Q: What does r2SCAN+U give for CoSc2O4 (P4122) (remark: the magnetic order is undecided)?
A: The total magnetic moment is 3.00 μB per formula unit.

Task: estimate the PBEsol result for Li3NpSe4 (Fmmm) (remark: another spin order may be lower).
Answer: total magnetic moment 2.0 μB per formula unit

Task: estimate the LDA result for MnAl₂ (Fddd) (remark: another spin order may be lower).
Answer: total magnetic moment 1.00 μB per formula unit

Task: estimate the LAK result for RuRhPt₂Co₂Al₆ (I4mm) (remark: another spin order may be lower).
Answer: total magnetic moment 1.16 μB per formula unit

Task: estimate the r2SCAN+U+rVV10 result for Cs₃V₂Br₉ (P6₃/mmc).
Answer: total magnetic moment 4.00 μB per formula unit

Task: estimate the PBE+U result for Eu₂FeSb₂ (P6₃mc).
Answer: total magnetic moment 0.00 μB per formula unit

Q: What does r2SCAN give for Zr₃AlC (Pm3̄m)?
A: The total magnetic moment is 0.00 μB per formula unit.

Q: What does r2SCAN give for Mn3Co4Si (P4/mmm) (remark: another spin order may be lower)?
A: The total magnetic moment is 13.25 μB per formula unit.

Task: estimate the PBEsol result for FeIr9Cu2 (P4/mmm) (remark: doubtful; another spin order may be lower).
Answer: total magnetic moment 2.70 μB per formula unit

Task: estimate the r2SCAN+rVV10 result for luzonite-type InGa₃N₄.
Answer: total magnetic moment 0.00 μB per formula unit

Q: What does r2SCAN+rVV10 give for KNi4Sb2 (R-3m)?
A: The total magnetic moment is 0.00 μB per formula unit.

Q: What does r2SCAN give for LiTlMg4Zn2O8 (I4/mmm)?
A: The total magnetic moment is 0.00 μB per formula unit.

Task: estimate the r2SCAN+rVV10 result for Ti2NiBeGe2 (P-4m2).
Answer: total magnetic moment 0.00 μB per formula unit

Task: estimate the r2SCAN+rVV10 result for CsTaWO5F2 (Cm).
Answer: total magnetic moment 0.00 μB per formula unit

Task: estimate the r2SCAN+rVV10 result for ZrAu₂AsP (Pmmn).
Answer: total magnetic moment 0.00 μB per formula unit

Task: estimate the r2SCAN result for Ca₂MgMn₂O₂N₂ (I4/mmm).
Answer: total magnetic moment 0.00 μB per formula unit